CdAu2SiTe4 in I-42m | DFT-PBEsol | volume of the unit cell 482.7 Å³ | number of atoms in the cell 16
BaPbTi2O6 in P4mm | DFT (r2SCAN) | cell volume V (Z = 1) 129.3 Å³